At the r²SCAN level, ZrHfRu [I4mm] shows a basal-plane ρλ of 8.253 10⁻¹⁶ Ω m² and a ρλ along the c-axis of 20.21 10⁻¹⁶ Ω m².
According to PBEsol, tetragonal Cu2 Nb1 Pt1 [P4/mmm, #123] has a basal-plane ρλ of 5.873 10⁻¹⁶ Ω m², a ν_VRH of 0.440, a longitudinal wave velocity of the polycrystalline aggregate of 4.308 km/s, a S-wave velocity of the polycrystalline material of 1.412 km/s and a Debye temperature ΘD from the average sound velocity of 198.0 K.